Sc5Si2Sn [I4/mcm] | r2SCAN | unit-cell volume (32 atoms) 669.8 Å³ | volume per atom 20.93 Å³
AsGePZn [R3m] | PBEsol | unit cell volume (hexagonal axes, Z = 3) 254.0 Å³
C2H8Ag2ClN5O3S2 [P-1] | r2SCAN+rVV10 | volume of the conventional unit cell 538.7 Å³ | number of atoms in the cell 46 | volume per atom 11.71 Å³
Ag4Ca2Ga3Mg [P-4m2] | PBEsol | unit cell volume 206.3 Å³ | number of atoms in the cell 10 | volume per atom 20.63 Å³
RuGe2 [I4/mcm] | r2SCAN+SOC | cell volume V 186.2 Å³ | number of formula units Z 4
CrN3NbZr [I4mm] | PET-OMat-S (machine-learned potential) | cell volume 130.6 Å³ | number of formula units Z 2 | volume per atom 10.88 Å³
Ag2O4SiZn [I-4] | SevenNet-l3i5 (machine-learned potential) | cell volume V 216.2 Å³ | number of atoms in the cell 16 | volume per atom 13.51 Å³
Ba2CaGeTe4 [P2/m] | HSE06 | volume of the unit cell 290.2 Å³ | number of atoms in the cell 8
AlC4Cs2GaO12 [P-1] | HSE06 | unit-cell volume (20 atoms) 270.2 Å³ | volume per atom 13.51 Å³
MgPt2Ga2 [Pmmn] | r2SCAN | cell volume 167.1 Å³ | number of formula units Z 2
chalcopyrite MgP2Si | PET-MAD-S 1.6 (machine-learned potential) | volume of the unit cell (Z = 4) 335.6 Å³
C3N4Ti8 [C2/m] | r2SCAN+rVV10 | conventional cell volume (30 atoms) 309.0 Å³ | volume per atom 10.30 Å³
Li2O12Sr2W3 [R32] | HSE06 | cell volume V (hexagonal axes) 1109 Å³ | number of formula units Z 3 | volume per atom 19.46 Å³
Al2GeO8Sc2 [C2/m] | r2SCAN | volume of the unit cell (26 atoms) 272.7 Å³
HgIn4Se8Zn [F-43m] | r2SCAN+rVV10 | cell volume 1431 Å³ | number of atoms in the cell 56
As4Be3La2 [P-6m2] | MACE-MPA-0 (machine-learned potential) | unit-cell volume 220.2 Å³ | number of formula units Z 1